Calculated properties

Calculations on FeVP2O8F2 (P-1) (T = 300 K) with r2SCAN+U yield an upper cut-off frequency enclosing 50% of the integrated spectral thermal conductivity κ(ω) of 76 1/cm and an upper cut-off frequency enclosing 90% of the integrated spectral thermal conductivity κ(ω) of 283 1/cm.